First-principles data

crystal, symmetry, theory, result
HfTi₃Mn₂, #123, DFT-r2SCAN, Mn spin moment magnitude (with SOC) 2.73 Bohr magnetons; total spin mag. moment incl. SO coupling 2.34 μB per formula unit
VAgAu2, P4/mmm, DFT-r2SCAN, V spin moment magnitude (with SOC) 2.02 Bohr magnetons
MgMnTeO₆, #149, r2SCAN+U, Mn spin moment magnitude (with SOC) 2.59 Bohr magnetons
CrGeSbO6, P42nm, r2SCAN+U, Cr spin moment magnitude (with SOC) 2.42 Bohr magnetons
PaVSiO₆, #149, DFT-r2SCAN, V spin moment magnitude (with SOC) 1.44 Bohr magnetons
Ca₂NiIr₃Sn₄, #115, DFT-r2SCAN, Ni spin moment magnitude (with SOC) 0.29 Bohr magnetons; total spin mag. moment incl. SO coupling 0.31 μB per formula unit
BaCuAmS₃, #63, DFT-r2SCAN, Am spin moment magnitude (with SOC) 5.67 Bohr magnetons; total spin mag. moment incl. SO coupling 5.85 μB per formula unit
Na₂CeAcS₄, #10, r2SCAN+rVV10, Ce spin moment magnitude (with SOC) 0.98 Bohr magnetons; total spin mag. moment incl. SO coupling 0.99 μB per formula unit
Tl₃LaPu₂Se₆, #12, r2SCAN+rVV10, Pu spin moment magnitude (with SOC) 4.65 Bohr magnetons
TlPuCl₅, #15, r2SCAN+U, Pu spin moment magnitude (with SOC) 3.66 Bohr magnetons
quadruple perovskite SrCu₃Sn₄O₁₂, -, DFT-r2SCAN, Cu spin moment magnitude (with SOC) 0.67 Bohr magnetons; total spin mag. moment incl. SO coupling 2.99 μB per formula unit
Rb₅NpO₅, #12, r2SCAN+rVV10, Np spin moment magnitude (with SOC) 0.94 Bohr magnetons
Ni₃Ir, #44, DFT-r2SCAN, Ir spin moment magnitude (with SOC) 0.46 Bohr magnetons; total spin mag. moment incl. SO coupling 2.54 μB per formula unit
TlGdI₄, #2, r2SCAN+rVV10, Gd spin moment magnitude (with SOC) 6.99 Bohr magnetons; total spin mag. moment incl. SO coupling 6.98 μB per formula unit
Pa₂O₂Se, #164, DFT-r2SCAN, Pa spin moment magnitude (with SOC) 0.08 Bohr magnetons
TaCoRhIr, #47, DFT-r2SCAN, Co spin moment magnitude (with SOC) 1.57 Bohr magnetons